Ba1 Hg1 Sn2 [Cmcm]; r2SCAN+rVV10; unit-cell volume (Z = 4): 499.2 Å³; volume per atom: 31.20 Å³
TaP (tantalum monophosphide) [I4_1md]; DFT-LDA; unit cell volume: 121.4 Å³; number of formula units Z: 4